Calculated properties

At the HSE level, PdBr3 [C2/c] shows a calculated band-gap energy of 1.03 eV.
At the r²SCAN+U and HSE06 level, Al9CrO12(BO3)2 [P1, #1] (remark: signs depend on the cell's orientation) shows a piezoelectric strain constant d31 of 0.2 pC/N, a piezoelectric strain constant d32 of 0.1 pC/N, a piezoelectric strain constant d33 of -0.3 pC/N, a piezoelectric strain constant d34 of 1.2 pC/N, a piezoelectric strain constant d35 of 0.4 pC/N and a piezoelectric strain constant d36 of 0.0 pC/N.
According to r²SCAN+rVV10, Ta2NiS4 [P-3m1, #164] has a Ni-site V_zz of 2.51 ×10²¹ V/m², a Ni-site field-gradient asymmetry parameter of 0.39, a Ni NQCC (absolute value) of 9.81 MHz, a highest ν_NQR(Ni) of 5.03 MHz, a Ta-site V_zz of -3.51 ×10²¹ V/m² and a Ta-site field-gradient asymmetry parameter of 0.53.
At the r²SCAN level, La3Rh2Pd2Ge4 [Immm, #71] shows a CIELAB lightness of 70, a CIE 1976 a* coordinate of 2, a b* value of -1 and a chroma in the CIE L*a*b* colour space of 2.
According to r²SCAN, Bi2S6O21 [P-1] has a per-atom electron population of the occupied Bi(6s) states of 1.9, an occupied Bi 6s band center relative to the valence band maximum of -7.88 eV, a per-atom electron population of the occupied Bi(6p) states of 1.1, an occupied Bi 6p band center relative to the valence band maximum of -5.91 eV, a per-atom electron population of the occupied S(3p) states of 1.3 and an occupied S 3p band center relative to the valence band maximum of -6.39 eV.
According to r²SCAN+rVV10, C14H10CdN12S2 [P21/c, #14] has a Cd-site V_zz of 4.94 ×10²¹ V/m², a Cd-site field-gradient asymmetry parameter of 0.44, a S-site V_zz of 21.3 ×10²¹ V/m², a S-site field-gradient asymmetry parameter of 0.21, a S NQCC (absolute value) of 35.7 MHz and a highest ν_NQR(S) of 18.0 MHz.
At the r²SCAN level, Ba3Ag4Al2 [C2/m, #12] shows an elastic stiffness C44 of 9.9 GPa, an elastic stiffness C55 of 13.8 GPa, an elastic stiffness C66 of 7.8 GPa, an elastic stiffness C15 of -0.7 GPa, an elastic stiffness C25 of -5.2 GPa and an elastic stiffness C35 of 1.2 GPa.
At the r²SCAN level, TiRh3In2 [P4/mmm, #123] shows a closest Ti–Rh contact distance of 2.63 Å and a closest Rh–In contact distance of 2.78 Å.